Calculated properties

- barium carbide in C2/c, monoclinic: Meep, on r2SCAN with the gap of HSE06 248 nm extinction ratio as a wire-grid polarizer 6.3 dB, optical transmission through the wire-grid polarizer (WGP) at 248 nm 78 %
- cubic zinc indium sulfide in Fd-3m, cubic, sulfur vacancy: r2SCAN with HSE06 band edges (remark: further charges may be stable) trap level Et − Ev (2+/0) 1.82 eV, trap depth Ec − Et (2+/0) 0.54 eV
- Al(SH)S in Pm, monoclinic: r2SCAN+rVV10 conduction-band effective mass 1.00 m_e
- Cd5SeTe4 in R-3m: SevenNet-0 (machine-learned potential) min. optical phonon freq. at Γ (imag. as negative) -34.23 cm⁻¹
- ThZr2N4 in Cmcm: r2SCAN formation energy per atom -1.84 eV atom⁻¹
- Hf₂TiNiCu₂Al₃ in Amm2, orthorhombic: r2SCAN magnitude of e²qQ/h at the Ti site 21.5 MHz, max. NQR freq. (Ti) 4.50 MHz, electric field gradient Vzz at Ni -3.65 ×10²¹ V/m², η of the EFG at Ni 0.10, magnitude of e²qQ/h at the Ni site 14.3 MHz, max. NQR freq. (Ni) 7.16 MHz
- SrAg₂Si₂ (strontium silver silicide) in I4/mmm, tetragonal: r2SCAN lattice constant a 4.390 angstrom, c-axis length 10.48 angstrom [expt.: a = 4.38, c = 10.48 Å (ThCr2Si2 type, X-ray diffraction)]
- Mo₂TeSe₃ in P-6m2, hexagonal: r2SCAN+rVV10 linear pressure coefficient of Eg 20.4 meV/GPa, theoretical band-gap deformation potential dE_g/d ln V -0.77 eV, theoretical aV (lowest direct gap) -1.95 eV, bulk modulus under hydrostatic loading 37.5 GPa